First-principles data

monoclinic Ta2 Te6 V1 in C2/m by r2SCAN+rVV10 => magnetic moment per atom 0.0 Bohr magnetons per atom
trigonal Ag1 Au2 Ga2 Sr1 in P-3m1 by r2SCAN => number of 4d electrons per silver atom in filled states 9.8, centroid of the occupied Ag 4d PDOS (EF = 0) -4.92 eV, number of 5d electrons per gold atom in filled states 9.6, centroid of the occupied Au 5d PDOS (EF = 0) -5.01 eV, number of 4s electrons per gallium atom in filled states 1.5, centroid of the occupied Ga 4s PDOS (EF = 0) -6.34 eV
tetragonal La2CoO4 in I4/mmm by r2SCAN+U => percent expansion of the a axis for 1% volume expansion 0.36, percent change in lattice parameter c per 1% change in volume 0.28
tetragonal Ga2 Ir4 Mg1 Zn1 in P4/mmm by r2SCAN => mean net atomic charge of Mg from Bader analysis 1.63 e, mean net atomic charge of Ir from Bader analysis -0.98 e, mean net atomic charge of Zn from Bader analysis 0.63 e, mean net atomic charge of Ga from Bader analysis 0.83 e
monoclinic Au4 Cu1 Sn1 in C2/m by r2SCAN => θD from elastic constants 147.6 K
orthorhombic Al1 B1 N2 in Pca21, -3% (001) biaxial strain by LDA => calculated minimum vertical band gap 4.935 eV
tetragonal Cr1 N4 Na2 P1 in I-4 by r2SCAN => magnetic moment per atom 0.1 Bohr magnetons per atom
HP1-SiS2 in P21/c, [010], [100] shear strain component = +2.4% by r2SCAN+D3(BJ) => conduction-band effective mass 0.56 m_e